{"formula": "CdZnSe₂", "sg": "P3m1", "case": "conduction electrons", "xc": "HSE06 + spin-orbit coupling", "Seebeck coefficient at 300 K (doping 1e+18 per cm³) [μV/K]": -232, "Seebeck coefficient at 300 K (doping 1e+19 per cm³) [μV/K]": -81, "Seebeck coefficient at 300 K (doping 1e+20 per cm³) [μV/K]": -22}
{"formula": "Cu₂BeSnS₄", "sg": "I4̄2m", "case": "H interstitial, in the growth that favours it most", "xc": "r2SCAN with HSE06 band edges", "remark": "further charges may be stable", "formation energy with Fermi level at valence band top (charge +1) [eV]": 1.05, "formation energy with Fermi level at valence band top (charge -1) [eV]": 2.85}